DFT results

Within r2SCAN meta-GGA, HfNbZn2 in P4/mmm is found to have a mean Bader basin volume (Hf) of 15.1 Å³, a mean Bader basin volume (Nb) of 17.8 Å³ and a mean Bader basin volume (Zn) of 17.0 Å³. Eu3Al2P4 in C2/c was studied in r2SCAN meta-GGA, where its states at the Fermi level per eV per atom of its element (Eu 5d) equals 0.048, its states at the Fermi level per eV per atom of its element (Eu 4f) equals 0.13, its states at the Fermi level per eV per atom of its element (Al 3p) equals 0.008 and its states at the Fermi level per eV per atom of its element (P 3p) equals 0.012. Within r2SCAN meta-GGA, WRu7 (10-10) in P-6m2 (top layer 2 Ru, then 2 Ru and WRu) is found to have a work function of 4.7 eV. Within r2SCAN meta-GGA, Y6C3OS2 in C2/m is found to have a permittivity at 633 nm (ε1) of 7.6 and a permittivity at 633 nm (ε2) of 7.2.